CoRhAs in Pnma
functional: r2SCAN meta-GGA
zz component of the Co electric-field-gradient tensor in its principal axis system: -1.99 ×10²¹ V/m²
(V$_{xx}$ − V$_{yy}$)/V$_{zz}$ at the Co site: 0.52
Co NQCC (absolute value): 20.2 MHz
highest NQR transition frequency for Co: 4.20 MHz
zz component of the Rh electric-field-gradient tensor in its principal axis system: 2.72 ×10²¹ V/m²
(V$_{xx}$ − V$_{yy}$)/V$_{zz}$ at the Rh site: 0.70

CuYP in P-6m2
functional: r2SCAN meta-GGA
zz component of the P electric-field-gradient tensor in its principal axis system: -1.39 ×10²¹ V/m²
(V$_{xx}$ − V$_{yy}$)/V$_{zz}$ at the P site: 0.00

K$_{2}$CmF$_{6}$ in Immm
functional: r2SCAN meta-GGA
zz component of the K electric-field-gradient tensor in its principal axis system: -0.89 ×10²¹ V/m²
(V$_{xx}$ − V$_{yy}$)/V$_{zz}$ at the K site: 0.19
K NQCC (absolute value): 1.30 MHz
highest NQR transition frequency for K: 0.655 MHz

Au$_{9}$AgCr$_{2}$ in P4/mmm
functional: r2SCAN meta-GGA
zz component of the Cr electric-field-gradient tensor in its principal axis system: -0.15 ×10²¹ V/m²
(V$_{xx}$ − V$_{yy}$)/V$_{zz}$ at the Cr site: 0.00
Cr NQCC (absolute value): 0.530 MHz
highest NQR transition frequency for Cr: 0.265 MHz
zz component of the Ag electric-field-gradient tensor in its principal axis system: 0.33 ×10²¹ V/m²
(V$_{xx}$ − V$_{yy}$)/V$_{zz}$ at the Ag site: 0.00

Pd3Cu2Au7 in Fmmm
functional: r2SCAN meta-GGA
zz component of the Cu electric-field-gradient tensor in its principal axis system: 0.74 ×10²¹ V/m²
(V$_{xx}$ − V$_{yy}$)/V$_{zz}$ at the Cu site: 0.14
Cu NQCC (absolute value): 3.93 MHz
highest NQR transition frequency for Cu: 1.97 MHz

SrSbTe$_{2}$F in P4/nmm
functional: r²SCAN+rVV10
zz component of the F electric-field-gradient tensor in its principal axis system: -0.44 ×10²¹ V/m²
(V$_{xx}$ − V$_{yy}$)/V$_{zz}$ at the F site: 0.00

SnCu$_{3}$Cs$_{2}$F$_{12}$ in P2$_{1}$/c
functional: r²SCAN+U
zz component of the Cs electric-field-gradient tensor in its principal axis system: -2.66 ×10²¹ V/m²
(V$_{xx}$ − V$_{yy}$)/V$_{zz}$ at the Cs site: 0.62
Cs NQCC (absolute value): 0.221 MHz
highest NQR transition frequency for Cs: 0.045 MHz
zz component of the Sn electric-field-gradient tensor in its principal axis system: 2.14 ×10²¹ V/m²
(V$_{xx}$ − V$_{yy}$)/V$_{zz}$ at the Sn site: 0.27

MnSe in P63mc
functional: r2SCAN meta-GGA
zz component of the Mn electric-field-gradient tensor in its principal axis system: 0.183 ×10²¹ V/m²
(V$_{xx}$ − V$_{yy}$)/V$_{zz}$ at the Mn site: 0.22
Mn NQCC (absolute value): 1.46 MHz
highest NQR transition frequency for Mn: 0.435 MHz
zz component of the Se electric-field-gradient tensor in its principal axis system: 0.187 ×10²¹ V/m²
(V$_{xx}$ − V$_{yy}$)/V$_{zz}$ at the Se site: 0.60

U$_{2}$ScK$_{3}$O$_{9}$ in P-3m1
functional: r2SCAN meta-GGA
zz component of the Sc electric-field-gradient tensor in its principal axis system: 0.131 ×10²¹ V/m²
(V$_{xx}$ − V$_{yy}$)/V$_{zz}$ at the Sc site: 0.00
Sc NQCC (absolute value): 0.699 MHz
highest NQR transition frequency for Sc: 0.150 MHz
zz component of the U electric-field-gradient tensor in its principal axis system: 2.11 ×10²¹ V/m²
(V$_{xx}$ − V$_{yy}$)/V$_{zz}$ at the U site: 0.00

ZnMn$_{2}$CrN in P4/mmm
functional: r2SCAN meta-GGA
zz component of the Cr electric-field-gradient tensor in its principal axis system: -8.55 ×10²¹ V/m²
(V$_{xx}$ − V$_{yy}$)/V$_{zz}$ at the Cr site: 0.00
Cr NQCC (absolute value): 31.0 MHz
highest NQR transition frequency for Cr: 15.5 MHz
zz component of the Mn electric-field-gradient tensor in its principal axis system: -6.21 ×10²¹ V/m²
(V$_{xx}$ − V$_{yy}$)/V$_{zz}$ at the Mn site: 0.28

SnPbRbBr$_{5}$ in C2/c
functional: r²SCAN+rVV10
zz component of the Rb electric-field-gradient tensor in its principal axis system: 2.95 ×10²¹ V/m²
(V$_{xx}$ − V$_{yy}$)/V$_{zz}$ at the Rb site: 0.04
Rb NQCC (absolute value): 9.53 MHz
highest NQR transition frequency for Rb: 4.77 MHz
zz component of the Pb electric-field-gradient tensor in its principal axis system: 14.1 ×10²¹ V/m²
(V$_{xx}$ − V$_{yy}$)/V$_{zz}$ at the Pb site: 0.41

Pt$_{3}$VY$_{2}$Si$_{4}$ in P-4m2
functional: r2SCAN meta-GGA
zz component of the Y electric-field-gradient tensor in its principal axis system: 2.42 ×10²¹ V/m²
(V$_{xx}$ − V$_{yy}$)/V$_{zz}$ at the Y site: 0.59
(V$_{xx}$ − V$_{yy}$)/V$_{zz}$ at the V site: 0.00
V NQCC (absolute value): 0.509 MHz
highest NQR transition frequency for V: 0.109 MHz

PtCrTi$_{2}$N in P4/mmm
functional: r2SCAN meta-GGA
zz component of the Ti electric-field-gradient tensor in its principal axis system: -7.73 ×10²¹ V/m²
(V$_{xx}$ − V$_{yy}$)/V$_{zz}$ at the Ti site: 0.24
Ti NQCC (absolute value): 46.2 MHz
highest NQR transition frequency for Ti: 9.84 MHz
zz component of the Cr electric-field-gradient tensor in its principal axis system: -4.68 ×10²¹ V/m²
(V$_{xx}$ − V$_{yy}$)/V$_{zz}$ at the Cr site: 0.13

Ti2Fe3 in I4/mmm
functional: r2SCAN meta-GGA
zz component of the Ti electric-field-gradient tensor in its principal axis system: -0.49 ×10²¹ V/m²
(V$_{xx}$ − V$_{yy}$)/V$_{zz}$ at the Ti site: 0.00
Ti NQCC (absolute value): 2.90 MHz
highest NQR transition frequency for Ti: 0.621 MHz

C3H7ClFN in P21/c
functional: r²SCAN+rVV10
zz component of the N electric-field-gradient tensor in its principal axis system: -2.55 ×10²¹ V/m²
(V$_{xx}$ − V$_{yy}$)/V$_{zz}$ at the N site: 0.41
N NQCC (absolute value): 1.26 MHz
highest NQR transition frequency for N: 1.08 MHz
zz component of the Cl electric-field-gradient tensor in its principal axis system: 3.50 ×10²¹ V/m²
(V$_{xx}$ − V$_{yy}$)/V$_{zz}$ at the Cl site: 0.32

ZnPd$_{2}$Sc in I4/mmm
functional: r2SCAN meta-GGA
zz component of the Sc electric-field-gradient tensor in its principal axis system: -1.04 ×10²¹ V/m²
(V$_{xx}$ − V$_{yy}$)/V$_{zz}$ at the Sc site: 0.00
Sc NQCC (absolute value): 5.52 MHz
highest NQR transition frequency for Sc: 1.18 MHz
zz component of the Pd electric-field-gradient tensor in its principal axis system: 3.19 ×10²¹ V/m²
(V$_{xx}$ − V$_{yy}$)/V$_{zz}$ at the Pd site: 0.00

CrGaF$_{4}$ in C2/c
functional: r²SCAN+U
zz component of the Ga electric-field-gradient tensor in its principal axis system: -4.31 ×10²¹ V/m²
(V$_{xx}$ − V$_{yy}$)/V$_{zz}$ at the Ga site: 0.41
Ga NQCC (absolute value): 17.8 MHz
highest NQR transition frequency for Ga: 9.15 MHz
zz component of the Cr electric-field-gradient tensor in its principal axis system: -3.27 ×10²¹ V/m²
(V$_{xx}$ − V$_{yy}$)/V$_{zz}$ at the Cr site: 0.06

Zr2InN in Cmcm
functional: r2SCAN meta-GGA
zz component of the In electric-field-gradient tensor in its principal axis system: 9.56 ×10²¹ V/m²
(V$_{xx}$ − V$_{yy}$)/V$_{zz}$ at the In site: 0.39
In NQCC (absolute value): 178 MHz
highest NQR transition frequency for In: 29.4 MHz
zz component of the N electric-field-gradient tensor in its principal axis system: -0.34 ×10²¹ V/m²
(V$_{xx}$ − V$_{yy}$)/V$_{zz}$ at the N site: 0.67

La$_{8}$SiAs$_{3}$Te$_{4}$ in R-3m
functional: r²SCAN+rVV10
zz component of the Si electric-field-gradient tensor in its principal axis system: 0.38 ×10²¹ V/m²
(V$_{xx}$ − V$_{yy}$)/V$_{zz}$ at the Si site: 0.00
zz component of the As electric-field-gradient tensor in its principal axis system: 1.08 ×10²¹ V/m²
(V$_{xx}$ − V$_{yy}$)/V$_{zz}$ at the As site: 0.70
As NQCC (absolute value): 8.09 MHz
highest NQR transition frequency for As: 4.36 MHz

ZnPdZrSc in P4mm
functional: r2SCAN meta-GGA
zz component of the Zn electric-field-gradient tensor in its principal axis system: 1.71 ×10²¹ V/m²
(V$_{xx}$ − V$_{yy}$)/V$_{zz}$ at the Zn site: 0.00
Zn NQCC (absolute value): 5.05 MHz
highest NQR transition frequency for Zn: 1.51 MHz

LaRhPtP in P4/nmm
functional: r2SCAN meta-GGA
zz component of the P electric-field-gradient tensor in its principal axis system: 0.79 ×10²¹ V/m²
(V$_{xx}$ − V$_{yy}$)/V$_{zz}$ at the P site: 0.00

Ga$_{3}$AgFr$_{2}$F$_{12}$ in R-3m
functional: r2SCAN meta-GGA
zz component of the Fr electric-field-gradient tensor in its principal axis system: -5.29 ×10²¹ V/m²
(V$_{xx}$ − V$_{yy}$)/V$_{zz}$ at the Fr site: 0.00
zz component of the Ag electric-field-gradient tensor in its principal axis system: 2.66 ×10²¹ V/m²
(V$_{xx}$ − V$_{yy}$)/V$_{zz}$ at the Ag site: 0.00
zz component of the Ga electric-field-gradient tensor in its principal axis system: -8.30 ×10²¹ V/m²
(V$_{xx}$ − V$_{yy}$)/V$_{zz}$ at the Ga site: 0.06

Cd2Zn2TeSe3 in C2
functional: r²SCAN+rVV10
zz component of the Te electric-field-gradient tensor in its principal axis system: -1.29 ×10²¹ V/m²
(V$_{xx}$ − V$_{yy}$)/V$_{zz}$ at the Te site: 0.17

Sc2Mg3Co2 in Cmmm
functional: r2SCAN meta-GGA
zz component of the Sc electric-field-gradient tensor in its principal axis system: 2.54 ×10²¹ V/m²
(V$_{xx}$ − V$_{yy}$)/V$_{zz}$ at the Sc site: 0.47
Sc NQCC (absolute value): 13.5 MHz
highest NQR transition frequency for Sc: 2.83 MHz
zz component of the Co electric-field-gradient tensor in its principal axis system: -3.59 ×10²¹ V/m²
(V$_{xx}$ − V$_{yy}$)/V$_{zz}$ at the Co site: 0.41